First-principles data

We ran r²SCAN on Heusler AlHfNi₂ in No. 225 and found that its spin polarisation of the current, negative for the minority spin is 0.00 %, its lowest plasma frequency of any direction is 4.79 eV, its highest plasma frequency of any direction is 4.79 eV, its resistivity times mean free path is 9.4 10⁻¹⁶ Ω m², its resistivity times mean free path, along the best axis is 9.4 10⁻¹⁶ Ω m² and its resistivity times mean free path, along the worst axis is 9.4 10⁻¹⁶ Ω m².